With DFT (r2SCAN), we obtain for ScMnGe2 (scandium manganese germanide) (Immm, No. 71) a volume of the conventional unit cell of 813.6 Å³ and a number of atoms in the cell of 48. Calculations on the Ru-Fe-Ni compound RuFe2Ni3 (P4/mmm, No. 123) with DFT-PBEsol yield a volume of the conventional unit cell (Z = 1) of 67.42 Å³ and a volume per atom of 11.24 Å³. With DFT (r2SCAN), we obtain for Bi3SbV4O16 (P2, No. 3) a cell volume V of 319.0 Å³ and a number of formula units Z of 1. With HSE06+D3, we obtain for CaClAt (P4/nmm, No. 129) a volume of the unit cell of 178.5 Å³, a number of atoms in the cell of 6 and a volume per atom of 29.75 Å³. Calculations on MgZnGeO4 (Imma, No. 74) with SevenNet-l3i5 (machine-learned potential) yield a cell volume of 296.9 Å³ and a number of atoms in the cell of 28. Calculations on the Mo-Rh-Ga compound MoRh3Ga2 (P4/mmm, No. 123) with DFT (r2SCAN) yield a cell volume V (Z = 1) of 82.92 Å³. Calculations on GaS (R-3m) with PET-OMat-S+D3(BJ) (machine-learned potential) yield a unit cell volume (hexagonal axes) of 257.8 Å³, a number of atoms in the cell of 12 and a volume per atom of 21.48 Å³. With r²SCAN+D4, we obtain for Mo2B2TeSe5 (P3m1) a volume of the conventional unit cell (10 atoms) of 199.1 Å³. With DFT (LDA), we obtain for La3ScGe3 (lanthanum scandium germanide) (P-6m2, No. 187) a unit cell volume (7 atoms) of 188.0 Å³. Calculations on Ca2BiTaO6 (calcium bismuth tantalum oxide) (R-3, No. 148) with r²SCAN+D3(BJ)-ATM yield a cell volume V (hexagonal axes, Z = 3) of 418.8 Å³. Calculations on CoMnS2 (cobalt manganese sulfide) (P-4m2, No. 115) with r²SCAN+rVV10 yield a cell volume (Z = 1) of 77.28 Å³. Calculations on CaSn2O5 (calcium tin oxide) (Cmcm, No. 63) with DFT (LDA) yield a cell volume of 447.1 Å³ and a number of atoms in the cell of 32. With DFT (r2SCAN), we obtain for BaSr2Zn3O6 (barium strontium zinc oxide) (C2, No. 5) a unit cell volume (24 atoms) of 376.7 Å³ and a volume per atom of 15.70 Å³. Calculations on Rb2LiAgBr2Cl2 (Pmm2, No. 25) with DFT-PBEsol yield a volume of the unit cell (Z = 1) of 233.0 Å³ and a volume per atom of 29.13 Å³. Calculations on HfZrNb2O8 (hafnium zirconium niobium oxide) (P2/m, No. 10) with DFT-PBE yield a unit cell volume of 128.8 Å³ and a number of atoms in the cell of 12. Calculations on the Ba-Ni-Sn compound BaNiSn3 (I4mm, No. 107) with DFT-PBEsol yield a volume of the unit cell of 248.0 Å³ and a number of formula units Z of 2. Calculations on Ge2Si3C3Sn2 (R3m, No. 160) with DFT-PBE yield a volume of the unit cell (hexagonal axes) of 515.1 Å³ and a number of formula units Z of 3. Calculations on CsNi20N4 (cesium nickel nitride) (P4/mmm, No. 123) with DFT (r2SCAN) yield a unit cell volume (25 atoms) of 326.5 Å³ and a volume per atom of 13.06 Å³. Calculations on Mo4IrRhCu2 (P4/mmm) with DFT (r2SCAN) yield a unit cell volume (Z = 1) of 113.0 Å³. With DFT-PBEsol, we obtain for CSi3 (P3m1) a cell volume V (Z = 2) of 114.6 Å³ and a volume per atom of 14.33 Å³. Calculations on the V-Re compound VRe (Imma, No. 74) with HSE03 yield a unit-cell volume (Z = 4) of 109.5 Å³. With MACE-MPA-0 (machine-learned potential), we obtain for CaPbHgO2Cl2 (Cm) a volume of the conventional unit cell of 304.8 Å³ and a number of atoms in the cell of 14. Calculations on Hf2C (P-31m) with r²SCAN+SOC yield a cell volume V of 145.0 Å³ and a number of formula units Z of 3. Calculations on the V-Mo-Ir compound V2MoIr9 (P4/mmm, No. 123) with hybrid DFT (HSE06) yield a unit cell volume (Z = 1) of 165.8 Å³ and a volume per atom of 13.82 Å³.